Calculated properties

* francisite-type BiCu3O2(SeO3)2I: r²SCAN + spin-orbit coupling I orbital magnetic moment (spin quantization axis along c) 0.011 Bohr magnetons, I orbital magnetic moment (spin quantization axis along b) 0.009 Bohr magnetons
* hexagonal Mn4CuZnC2 [No. 187]: r²SCAN + spin-orbit coupling Cu orbital magnetic moment (spin quantization axis along c) 0.013 Bohr magnetons, copper orbital moment m_orb for S ∥ a 0.013 Bohr magnetons
* MgCoCu [Imma]: r²SCAN + spin-orbit coupling Co orbital magnetic moment (spin quantization axis along b) 0.079 Bohr magnetons
* orthorhombic Cu2GaF6 [No. 58]: r²SCAN + spin-orbit coupling Cu orbital magnetic moment (spin quantization axis along c) 0.035 Bohr magnetons, copper orbital moment m_orb for S ∥ a 0.055 Bohr magnetons
* tetragonal CrRh3Pt12 [No. 123]: r²SCAN + spin-orbit coupling Cr orbital magnetic moment (spin quantization axis along c) 0.114 Bohr magnetons, Cr orbital moment for magnetization along [110] 0.138 Bohr magnetons
* Na2HgGaF8 [Cmmm]: r²SCAN + spin-orbit coupling mercury orbital moment m_orb for S ∥ a 0.036 Bohr magnetons, Hg orbital magnetic moment (spin quantization axis along c) 0.144 Bohr magnetons
* tetragonal Zr4Co [No. 87]: r²SCAN + spin-orbit coupling Co orbital magnetic moment (spin quantization axis along c) 0.054 Bohr magnetons, cobalt orbital moment m_orb for S ∥ a 0.053 Bohr magnetons
* orthorhombic TiFeNiRh [No. 47]: r²SCAN + spin-orbit coupling titanium orbital moment m_orb for S ∥ a -0.008 Bohr magnetons, Ti orbital magnetic moment (spin quantization axis along b) -0.007 Bohr magnetons
* orthorhombic LiCd2CrF8 [No. 65]: r²SCAN + spin-orbit coupling Cr orbital magnetic moment (spin quantization axis along b) -0.028 Bohr magnetons, chromium orbital moment m_orb for S ∥ a -0.027 Bohr magnetons
* MoCoIr2 [Amm2]: r²SCAN + spin-orbit coupling cobalt orbital moment m_orb for S ∥ a 0.054 Bohr magnetons
* tetragonal Cr3MnRh4 [No. 139]: r²SCAN + spin-orbit coupling Rh orbital magnetic moment (spin quantization axis along c) 0.003 Bohr magnetons, rhodium orbital moment m_orb for S ∥ a 0.001 Bohr magnetons
* orthorhombic Ni6Pt5Cu [No. 71]: r²SCAN + spin-orbit coupling copper orbital moment m_orb for S ∥ a -0.001 Bohr magnetons
* orthorhombic Li2VF4 [No. 74]: r²SCAN + spin-orbit coupling vanadium orbital moment m_orb for S ∥ a -0.024 Bohr magnetons, V orbital magnetic moment (spin quantization axis along c) -0.023 Bohr magnetons
* hexagonal Co3Ir [No. 194]: r²SCAN + spin-orbit coupling Co orbital magnetic moment (spin quantization axis along c) 0.106 Bohr magnetons
* rhombohedral Sc4Co2PtZn [No. 166]: r²SCAN + spin-orbit coupling cobalt orbital moment m_orb for S ∥ a 0.051 Bohr magnetons, platinum orbital moment m_orb for S ∥ a 0.001 Bohr magnetons
* hexagonal Hf3Zr3FeAl2 [No. 189]: r²SCAN + spin-orbit coupling Hf orbital magnetic moment (spin quantization axis along c) -0.005 Bohr magnetons, Zr orbital moment for magnetization along [120] 0.000 Bohr magnetons, Fe orbital moment for magnetization along [120] 0.022 Bohr magnetons
* V5Cr4 [I4/mmm]: r²SCAN + spin-orbit coupling Cr orbital magnetic moment (spin quantization axis along c) -0.010 Bohr magnetons, chromium orbital moment m_orb for S ∥ a -0.009 Bohr magnetons
* tetragonal CoNiSb [No. 129]: r²SCAN + spin-orbit coupling Co orbital moment for magnetization along [110] 0.090 Bohr magnetons, Co orbital magnetic moment (spin quantization axis along c) 0.093 Bohr magnetons
* TiCoPdGa [F-43m]: r²SCAN + spin-orbit coupling cobalt orbital moment m_orb for S ∥ a 0.048 Bohr magnetons, palladium orbital moment m_orb for S ∥ a 0.006 Bohr magnetons, Co orbital magnetic moment (spin quantization axis along b) 0.048 Bohr magnetons, Pd orbital magnetic moment (spin quantization axis along b) 0.000 Bohr magnetons
* tetragonal ScZr2Co [No. 99]: r²SCAN + spin-orbit coupling Sc orbital magnetic moment (spin quantization axis along c) -0.003 Bohr magnetons, Co orbital magnetic moment (spin quantization axis along c) 0.047 Bohr magnetons, cobalt orbital moment m_orb for S ∥ a 0.050 Bohr magnetons
* tetragonal V5W4Fe [No. 123]: r²SCAN + spin-orbit coupling Fe orbital magnetic moment (spin quantization axis along c) 0.048 Bohr magnetons, iron orbital moment m_orb for S ∥ a 0.058 Bohr magnetons
* tetragonal V4CrPt5 [No. 123]: r²SCAN + spin-orbit coupling chromium orbital moment m_orb for S ∥ a 0.026 Bohr magnetons
* Fe2Co4Ge2C [I4/mmm]: r²SCAN + spin-orbit coupling Co orbital magnetic moment (spin quantization axis along c) 0.031 Bohr magnetons, cobalt orbital moment m_orb for S ∥ a 0.043 Bohr magnetons, carbon orbital moment m_orb for S ∥ a -0.001 Bohr magnetons
* orthorhombic Ta3MnFe2 [No. 65]: r²SCAN + spin-orbit coupling Mn orbital magnetic moment (spin quantization axis along c) -0.007 Bohr magnetons, Mn orbital magnetic moment (spin quantization axis along b) -0.010 Bohr magnetons
* KFe2S3 [Cmcm]: r²SCAN + spin-orbit coupling orbital moment of Fe with magnetisation in the [0.02 1 0] direction 0.032 Bohr magnetons, Fe orbital magnetic moment (spin quantization axis along c) 0.038 Bohr magnetons
* orthorhombic Mn3Pd3Pt2 [No. 65]: r²SCAN + spin-orbit coupling platinum orbital moment m_orb for S ∥ a 0.007 Bohr magnetons
* tetragonal Sc2CoRh [No. 123]: r²SCAN + spin-orbit coupling Co orbital magnetic moment (spin quantization axis along c) 0.043 Bohr magnetons, cobalt orbital moment m_orb for S ∥ a 0.040 Bohr magnetons
* tetragonal ScMg2Co [No. 99]: r²SCAN + spin-orbit coupling Co orbital magnetic moment (spin quantization axis along c) 0.042 Bohr magnetons, scandium orbital moment m_orb for S ∥ a -0.005 Bohr magnetons, cobalt orbital moment m_orb for S ∥ a 0.051 Bohr magnetons
* cubic ScZrFe2 [No. 225]: r²SCAN + spin-orbit coupling Fe orbital magnetic moment (spin quantization axis along c) 0.053 Bohr magnetons
* tetragonal Ir2CrGe [No. 139]: r²SCAN + spin-orbit coupling Cr orbital magnetic moment (spin quantization axis along c) 0.042 Bohr magnetons, chromium orbital moment m_orb for S ∥ a 0.080 Bohr magnetons
* LaZrNi10 [Pmmm]: r²SCAN + spin-orbit coupling lanthanum orbital moment m_orb for S ∥ a -0.003 Bohr magnetons, zirconium orbital moment m_orb for S ∥ a -0.003 Bohr magnetons
* orthorhombic CrVO4 [No. 74]: r²SCAN + spin-orbit coupling Cr orbital magnetic moment (spin quantization axis along b) -0.030 Bohr magnetons, Cr orbital magnetic moment (spin quantization axis along c) -0.026 Bohr magnetons